First-principles data

Hf₂TeSH₂Br₂ in Pm by rev-vdW-DF2 -> cell volume 155.8 Å³, number of formula units Z 1, volume per atom 19.48 Å³
In₂Al₄As₅P in P3m1 by GFN1-xTB (tight binding) -> cell volume 275.8 Å³, number of formula units Z 1
Hf2Ni3 in Cmce by r²SCAN -> cell volume 296.3 Å³, number of formula units Z 4, volume per atom 14.82 Å³
KC₈ in Fddd by r²SCAN -> cell volume (72 atoms) 902.2 Å³
SnSi₂O₆ in C222 by GGA-PBEsol -> cell volume (18 atoms) 292.0 Å³
CuCo₂Pd in P4mm by DFT-LDA -> cell volume (4 atoms) 45.54 Å³
BaRhNiGa₂ in I4̄m2 by HSE -> cell volume 207.5 Å³, number of atoms in the cell 10
HfGe₂O₆ in P3̄1m by r²SCAN -> cell volume (9 atoms) 93.06 Å³
Bi2MgSe4 in I-4m2 by r2SCAN+rVV10 -> cell volume 375.5 Å³, number of atoms in the cell 14, volume per atom 26.82 Å³
Ta₃MoSe₂S₆ in Imm2 by r2SCAN+rVV10 -> cell volume 474.2 Å³, number of atoms in the cell 24, volume per atom 19.76 Å³
LiPdCu₆ in P4/mmm by r²SCAN -> cell volume (8 atoms) 95.12 Å³
cubic antiperovskite Sr₃NP by GGA-PBEsol -> cell volume 126.1 Å³, number of formula units Z 1, volume per atom 25.23 Å³
W3ZrS8 in P-6m2 by r2SCAN+D3(BJ) -> cell volume (Z = 1) 227.0 Å³
Ti₂IrSi₅ in C222 by rSCAN -> cell volume (Z = 2) 219.2 Å³, volume per atom 13.70 Å³
Ti₃Cu₂Zn in P4/mmm by GGA-PBEsol -> cell volume (6 atoms) 85.98 Å³
Ta₂Si in I4/mcm by r²SCAN -> cell volume (12 atoms) 192.1 Å³
Ga2AlInTe2S2 in Cm by rev-vdW-DF2 -> cell volume (16 atoms) 437.9 Å³, volume per atom 27.37 Å³
NbFeSb in F-43m by WC -> cell volume (12 atoms) 205.0 Å³
Sr₂Ir₂GaSi in P4mm by PET-OMat-S (machine-learned potential) -> cell volume 141.3 Å³, number of formula units Z 1
TaRhNi4 in F-43m by GGA-PBEsol -> cell volume 283.3 Å³, number of formula units Z 4
Au₄Sn in I4/m by HISS+SOC -> cell volume 182.3 Å³, number of atoms in the cell 10, volume per atom 18.23 Å³
K₈OsTa₇O₂₃N in P4mm by r²SCAN -> cell volume 508.0 Å³, number of atoms in the cell 40, volume per atom 12.70 Å³
TiPt₃ in I4/mmm by r2SCAN+D3(BJ) -> cell volume 119.1 Å³, number of formula units Z 2
VIrPd2 in Amm2 by r²SCAN -> cell volume 226.1 Å³, number of atoms in the cell 16